Calculated properties

## non-crystalline Ta2O5–SiO2 (63.9 mol% Ta2O5, 36.1 mol% SiO2)
r2SCAN+rVV10 results
remark: a learned potential made the glass
vibrational contribution to the entropy at room temperature: 2.31 k_B per atom
ZPVE: 78.2 meV/atom

## MoN6W5 (space group No. 156)
PBEsol+DMFT results
Sommerfeld coefficient γ: 21.35 mJ/(mol K²)

## O9P2U2 (space group No. 64)
r2SCAN+U results
vib. entropy (50 K): 25 J/(mol K)
vib. entropy (100 K): 82 J/(mol K)
vib. entropy (200 K): 185 J/(mol K)
vib. entropy (298 K): 266 J/(mol K)
vib. entropy (600 K): 447 J/(mol K)
vib. entropy (1000 K): 599 J/(mol K)

## Ca4LaSr2 (space group No. 156)
r2SCAN results
hull distance: 26 meV/atom
atomisation energy per atom: 2.24 eV per atom
DOS at the Fermi level: 0.52 per eV per atom
band value of the electronic specific heat coefficient: 8.54 mJ/(mol K²)
theoretical density: 2.44 g/cm^3

## BrCu4Se3 (space group No. 31)
r2SCAN results
hull distance: 24 meV/atom
atomisation energy per atom: 3.29 eV per atom
DOS at the Fermi level: 0.65 per eV per atom
band value of the electronic specific heat coefficient: 12.24 mJ/(mol K²)
theoretical density: 5.66 g/cm^3

## CFe2Si2Tm2 (space group No. 12)
r2SCAN results
hull distance: 0.0 meV/atom
DOS at the Fermi level: 0.34 per eV per atom
band value of the electronic specific heat coefficient: 5.60 mJ/(mol K²)
theoretical density: 8.19 g/cm^3
total mag. moment w/o 4f contribution: 0.00 μB per formula unit

## MnSe4Sn (space group No. 10)
r2SCAN+rVV10 results
vib. entropy (50 K): 27.0 J/(mol K)
vib. entropy (100 K): 79.8 J/(mol K)
vib. entropy (200 K): 163.2 J/(mol K)
vib. entropy (298 K): 219.0 J/(mol K)
vib. entropy (600 K): 321.0 J/(mol K)
vib. entropy (1000 K): 396.6 J/(mol K)

## CaFe5P3 (space group Cmcm)
r2SCAN results
hull distance: 42 meV/atom
atomisation energy per atom: 4.45 eV per atom
DOS at the Fermi level: 0.40 per eV per atom
band value of the electronic specific heat coefficient: 8.55 mJ/(mol K²)
theoretical density: 5.47 g/cm^3

## Al2Ni3PdTi2 (space group No. 156), uniaxial strain ε = +1% along [1-100]
PBEsol+DMFT results
Sommerfeld coefficient γ: 17.672 mJ/(mol K²)

## La6In5Sb (space group Immm)
r2SCAN results
hull distance: 83 meV/atom
atomisation energy per atom: 3.90 eV per atom
DOS at the Fermi level: 0.71 per eV per atom
band value of the electronic specific heat coefficient: 19.9 mJ/(mol K²)
theoretical density: 6.90 g/cm^3
formation energy per atom including spin-orbit coupling: -0.728 eV per atom

## Au2InSi3Sn2 (space group No. 164)
PET-MAD, harmonic, at constant volume, on a structure that the potential relaxed and DFT didn't results
harmonic vibrational heat capacity at T = 298 K using a machine-learning force field (MLFF): 182.4 J/(mol K)

## S2Zr (space group No. 227)
r2SCAN results
linear CTE α_avg (300 K): 9.963 ppm/K
heat-capacity-weighted average of the mode Grüneisen parameters at room temperature: 0.845
Cp at room temperature: 68.16 J/(mol K)
S_298.15: 85.08 J/(mol K)
measured: S2Zr (P-3m1): linear thermal expansion coefficient = 11.7 10⁻⁶/K (300 to 1273 K), heat capacity = 68.8 J/(mol K) (298 K), standard entropy = 18.7 cal/(mol K) (298 K)

## Au3Ga4PtSr2 (space group No. 115)
r2SCAN results
hull distance: 21 meV/atom
atomisation energy per atom: 3.79 eV per atom
DOS at the Fermi level: 0.45 per eV per atom
band value of the electronic specific heat coefficient: 10.5 mJ/(mol K²)
theoretical density: 9.82 g/cm^3
formation energy per atom including spin-orbit coupling: -0.708 eV per atom

## Mo2Ti (space group No. 69)
PBEsol results
wavenumber of the lowest-lying optical phonon at the Brillouin zone centre (negative if imaginary): 156.4 cm^-1
linear CTE α_avg (300 K): 6.115 ppm/K
heat-capacity-weighted average of the mode Grüneisen parameters at room temperature: 1.525
Cp at room temperature: 72.00 J/(mol K)
S_298.15: 86.73 J/(mol K)

## Au2GeLaSi (space group No. 107)
r2SCAN results
hull distance: 0.0 meV/atom
atomisation energy per atom: 4.54 eV per atom
DOS at the Fermi level: 0.27 per eV per atom
band value of the electronic specific heat coefficient: 3.20 mJ/(mol K²)
theoretical density: 10.38 g/cm^3
formation energy per atom including spin-orbit coupling: -0.690 eV per atom

## O3SrV (space group No. 2)
r2SCAN+U results
vib. entropy (50 K): 9.5 J/(mol K)
vib. entropy (100 K): 31.5 J/(mol K)
vib. entropy (200 K): 74.0 J/(mol K)
vib. entropy (298 K): 109.0 J/(mol K)
vib. entropy (600 K): 184.0 J/(mol K)
vib. entropy (1000 K): 244.5 J/(mol K)

## InS2Ti (space group No. 166)
r2SCAN results
hull distance: 19 meV/atom
atomisation energy per atom: 4.43 eV per atom
DOS at the Fermi level: 0.53 per eV per atom
band value of the electronic specific heat coefficient: 5.00 mJ/(mol K²)
theoretical density: 4.41 g/cm^3

## double perovskite MgMoO6Sr2 (space group No. 14)
r2SCAN results
heat capacity Cv at 50 K: 36 J/(mol K)
heat capacity Cv at 100 K: 90 J/(mol K)
heat capacity Cv at 200 K: 160 J/(mol K)
heat capacity Cv at 298 K: 196 J/(mol K)
heat capacity Cv at 600 K: 233 J/(mol K)
heat capacity Cv at 1000 K: 243 J/(mol K)

## LiO4PRb2 (space group No. 36)
r2SCAN results
heat capacity Cv at 50 K: 46.4 J/(mol K)
heat capacity Cv at 100 K: 81.6 J/(mol K)
heat capacity Cv at 200 K: 120.8 J/(mol K)
heat capacity Cv at 298 K: 145.6 J/(mol K)
heat capacity Cv at 600 K: 179.2 J/(mol K)
heat capacity Cv at 1000 K: 191.2 J/(mol K)

## Al20CaCr2 (space group No. 227)
r2SCAN results
heat capacity Cv at 50 K: 71 J/(mol K)
heat capacity Cv at 100 K: 253 J/(mol K)
heat capacity Cv at 200 K: 446 J/(mol K)
heat capacity Cv at 298 K: 511 J/(mol K)
heat capacity Cv at 600 K: 557 J/(mol K)
heat capacity Cv at 1000 K: 568 J/(mol K)

## Fe8GaMgTi2 (space group No. 160)
r2SCAN results
hull distance: 82 meV/atom
atomisation energy per atom: 4.35 eV per atom
DOS at the Fermi level: 0.58 per eV per atom
band value of the electronic specific heat coefficient: 16.4 mJ/(mol K²)
theoretical density: 6.74 g/cm^3

## BaIn2S2Te2 (space group No. 66)
r2SCAN+rVV10 results
vib. entropy (50 K): 56.0 J/(mol K)
vib. entropy (100 K): 127.4 J/(mol K)
vib. entropy (200 K): 227.5 J/(mol K)
vib. entropy (298 K): 292.6 J/(mol K)
vib. entropy (600 K): 411.6 J/(mol K)
vib. entropy (1000 K): 500.5 J/(mol K)

## Ga-doped Au3Zn (Ga on 2/8 Zn sites)
r2SCAN results
relative volume change upon formation from the pure elements: -1.90 %
formation energy: -0.129 eV/atom
ΔE vs. competing phases: 0.011 eV/atom

## La2Rh3Si4Zn (space group No. 115)
r2SCAN results
hull distance: 64 meV/atom
atomisation energy per atom: 5.35 eV per atom
DOS at the Fermi level: 0.54 per eV per atom
band value of the electronic specific heat coefficient: 12.8 mJ/(mol K²)
theoretical density: 7.12 g/cm^3

## Au2Mo3 (space group No. 139)
PBEsol+DMFT results
Sommerfeld coefficient γ: 9.375 mJ/(mol K²)

## F6LiRh (space group No. 148)
r2SCAN results
vib. entropy (50 K): 19.2 J/(mol K)
vib. entropy (100 K): 56.0 J/(mol K)
vib. entropy (200 K): 130.4 J/(mol K)
vib. entropy (298 K): 189.6 J/(mol K)
vib. entropy (600 K): 313.6 J/(mol K)
vib. entropy (1000 K): 412.0 J/(mol K)

## Cr3N2 (space group No. 166), uniaxial strain ε = -2.4% along [1-100]
PBEsol+DMFT results
Sommerfeld coefficient γ: 12.070 mJ/(mol K²)

## C2GePTi4 (space group No. 187)
PBEsol+DMFT results
Sommerfeld coefficient γ: 7.424 mJ/(mol K²)

## Nb2V3Fe (space group R-3m)
r2SCAN results
hull distance: 0.0 meV/atom
atomisation energy per atom: 5.33 eV per atom
DOS at the Fermi level: 0.82 per eV per atom
band value of the electronic specific heat coefficient: 11.64 mJ/(mol K²)
theoretical density: 7.48 g/cm^3

## Cu2HgO4 (space group I41/a)
r2SCAN results
vib. entropy (50 K): 14.0 J/(mol K)
vib. entropy (100 K): 44.1 J/(mol K)
vib. entropy (200 K): 102.9 J/(mol K)
vib. entropy (298 K): 151.2 J/(mol K)
vib. entropy (600 K): 256.9 J/(mol K)
vib. entropy (1000 K): 341.6 J/(mol K)

## SbTi3 (space group No. 59)
r2SCAN results
hull distance: 61 meV/atom
atomisation energy per atom: 4.53 eV per atom
DOS at the Fermi level: 0.77 per eV per atom
band value of the electronic specific heat coefficient: 7.24 mJ/(mol K²)
theoretical density: 6.18 g/cm^3
formation energy per atom including spin-orbit coupling: -0.381 eV per atom

## Mg3Pd2Y (space group No. 191)
r2SCAN results
hull distance: 71 meV/atom
atomisation energy per atom: 3.45 eV per atom
DOS at the Fermi level: 0.51 per eV per atom
band value of the electronic specific heat coefficient: 7.20 mJ/(mol K²)
theoretical density: 5.19 g/cm^3